Simulation summary

r2SCAN+U gives triclinic SmCo(SeO3)2Cl (P-1, no. 2) a hole effective mass m$_h$* at 9° from [100] of 27 m0 and an effective mass of holes at 13° to the b-axis of 47 m0.
DFT-r2SCAN gives Pd$_2$CuAu$_2$ (C2/m) a mean imaginary part of the interband dielectric function from 800 to 2500 nm of 28.